At the r2SCAN+rVV10 level, Mo19S32 [R3m] (remark: the magnetic order is undecided) shows a magnetic moment per formula unit of 0.00 μB.

According to r2SCAN+rVV10, AlScP [Cmcm] has a magnetic moment per formula unit of 0.00 μB.